DFT results

Pd₃InBi₂ (Cmcm, No. 63); DFT (r2SCAN); energy above hull 36 meV/atom; cohesive energy 3.57 eV/atom; states at Fermi level 0.46 per eV per atom; unenhanced Sommerfeld coefficient 6.54 mJ/(mol K²); density 10.86 g/cm³; formation energy with spin-orbit coupling -0.322 eV/atom
ScInS₃ (I4₁/amd, No. 141); r2SCAN+rVV10, harmonic; ratio of the lowest phonon gap's upper edge to its lower (1 if there is no gap) by r2SCAN 1; zero-point energy by r2SCAN 39.1 meV per atom; vibrational entropy at 298 K by r2SCAN 147.0 J/(mol K)
amorphous Al₁₄.₆Si₁₄.₆K₁₀.₄Sr₂.₁O₅₈.₃; r2SCAN+rVV10 (remark: a learned potential made the glass; the cells have voids); vibrational entropy at 300 K 2.19 k_B per atom; zero-point energy 86.4 meV/atom
LaGa4Al (Cmcm); DFT (r2SCAN); energy above hull 119 meV/atom; cohesive energy 3.50 eV/atom; states at Fermi level 0.39 per eV per atom; unenhanced Sommerfeld coefficient 5.46 mJ/(mol K²); density 6.09 g/cm³
Ca₂TiNbN₄ (P2/m, No. 10); DFT (r2SCAN); energy above hull 38 meV/atom; cohesive energy 5.81 eV/atom; states at Fermi level 0.24 per eV per atom; unenhanced Sommerfeld coefficient 4.56 mJ/(mol K²); density 4.87 g/cm³
PtCu₅Al₆ (Immm, No. 71); DFT (r2SCAN); energy above hull 69 meV/atom; cohesive energy 4.24 eV/atom; states at Fermi level 0.21 per eV per atom; unenhanced Sommerfeld coefficient 5.8 mJ/(mol K²); density 7.09 g/cm³; formation energy with spin-orbit coupling -0.345 eV/atom
La₃Ge₆N₁₁ (P4bm, No. 100); first-order quasi-harmonic phonons in HSE06 (with r2SCAN's k-mesh correction); mean linear thermal expansion at 300 K by HSE06 4.4 10⁻⁶/K; mean linear thermal expansion from 300 to 1000 K by HSE06 5.6 10⁻⁶/K; mean Grüneisen parameter at 300 K by HSE06 0.72; thermal pressure coefficient at 300 K by HSE06 1.52 MPa/K; Reuss bulk modulus at 300 K by HSE06 114.6 GPa; heat capacity at constant pressure at 300 K by HSE06 362 J/(mol K)
CaCu₂Ga₃ (P6/mmm, No. 191); DFT-PBEsol; entropy at 298.15 K 221.70 J/(mol K)
Hf₄RhCd (P4/mmm, No. 123), cell parameters taken from Hf₄RhIn; PBEsol+DMFT; electronic heat capacity coefficient γ 10.008 mJ/(mol K²)
LaCrSeO₆ (P3̄1c, No. 163); r2SCAN+U; vibrational entropy (50 K) 11.7 J/(mol K); vibrational entropy (100 K) 38.7 J/(mol K); vibrational entropy (200 K) 99.9 J/(mol K); vibrational entropy (298 K) 157.5 J/(mol K); vibrational entropy (600 K) 288.9 J/(mol K); vibrational entropy (1000 K) 396.9 J/(mol K)
Rh2PdZn3 (P4/mmm); PBEsol+DMFT; electronic heat capacity coefficient γ 6.036 mJ/(mol K²)
Mg₂NiGe₂ (C2/m, No. 12); DFT (r2SCAN); energy above hull 37 meV/atom; cohesive energy 3.45 eV/atom; states at Fermi level 0.30 per eV per atom; unenhanced Sommerfeld coefficient 3.55 mJ/(mol K²); density 5.00 g/cm³
Lu2NiMnO6 (P21/c); harmonic phonons (r2SCAN+U, with PBEsol+U's Born charges); ratio of the lowest phonon gap's upper edge to its lower (1 if there is no gap) by r2SCAN+U 1; zero-point energy by r2SCAN+U 65.7 meV per atom; vibrational entropy at 298 K by r2SCAN+U 192 J/(mol K); harmonic heat capacity at 298 K by r2SCAN+U 192 J/(mol K)
Sc4Ge2O (I4/mmm); DFT (r2SCAN); isochoric heat capacity (50 K) 39.9 J/(mol K); isochoric heat capacity (100 K) 98.7 J/(mol K); isochoric heat capacity (200 K) 142.1 J/(mol K); isochoric heat capacity (298 K) 157.5 J/(mol K); isochoric heat capacity (600 K) 169.4 J/(mol K); isochoric heat capacity (1000 K) 172.9 J/(mol K)
Hf₆NiGa₂ (P6̄2m, No. 189); DFT (r2SCAN); energy above hull 0.0 meV/atom; cohesive energy 5.81 eV/atom; states at Fermi level 0.86 per eV per atom; unenhanced Sommerfeld coefficient 18.27 mJ/(mol K²); density 12.21 g/cm³; formation energy with spin-orbit coupling -0.429 eV/atom
BeGeSb2 (I-42d); r2SCAN+rVV10; isochoric heat capacity (50 K) 29.6 J/(mol K); isochoric heat capacity (100 K) 54.4 J/(mol K); isochoric heat capacity (200 K) 78.0 J/(mol K); isochoric heat capacity (298 K) 87.6 J/(mol K); isochoric heat capacity (600 K) 96.4 J/(mol K); isochoric heat capacity (1000 K) 98.4 J/(mol K)
CsRb₂SiF₇ (P4/mbm, No. 127); DFT (r2SCAN); vibrational entropy (50 K) 55 J/(mol K); vibrational entropy (100 K) 134 J/(mol K); vibrational entropy (200 K) 251 J/(mol K); vibrational entropy (298 K) 336 J/(mol K); vibrational entropy (600 K) 508 J/(mol K); vibrational entropy (1000 K) 644 J/(mol K)
BaPb₅S₆ (C2/m, No. 12); r2SCAN+rVV10; vibrational entropy (50 K) 113 J/(mol K); vibrational entropy (100 K) 246 J/(mol K); vibrational entropy (200 K) 425 J/(mol K); vibrational entropy (298 K) 539 J/(mol K); vibrational entropy (600 K) 744 J/(mol K); vibrational entropy (1000 K) 896 J/(mol K)
Sr₂PtSn (P2₁/m, No. 11); DFT (r2SCAN); energy above hull 72 meV/atom; cohesive energy 3.94 eV/atom; states at Fermi level 0.23 per eV per atom; unenhanced Sommerfeld coefficient 2.20 mJ/(mol K²); density 6.43 g/cm³; formation energy with spin-orbit coupling -0.781 eV/atom
Fe2GeO4 (I41/a); r2SCAN+U; vibrational entropy (50 K) 4.9 J/(mol K); vibrational entropy (100 K) 26.6 J/(mol K); vibrational entropy (200 K) 81.2 J/(mol K); vibrational entropy (298 K) 129.5 J/(mol K); vibrational entropy (600 K) 234.5 J/(mol K); vibrational entropy (1000 K) 319.9 J/(mol K)
Mn₂C (P6₃/mmc, No. 194); PBEsol+DMFT; electronic heat capacity coefficient γ 4.464 mJ/(mol K²)
AlTiTa (P4/nmm, No. 129); PBEsol+DMFT; electronic heat capacity coefficient γ 7.428 mJ/(mol K²)
ScIr5P (P4/mmm); DFT (r2SCAN); energy above hull 82 meV/atom; cohesive energy 6.70 eV/atom; states at Fermi level 0.68 per eV per atom; unenhanced Sommerfeld coefficient 11.13 mJ/(mol K²); density 16.64 g/cm³; formation energy with spin-orbit coupling -0.540 eV/atom
cubic Laves phase NbCo₂; PBEsol+DMFT; electronic heat capacity coefficient γ 13.821 mJ/(mol K²); vs measured: Sommerfeld coefficient 18.9 mJ/(mol K²) (MgCu2 type)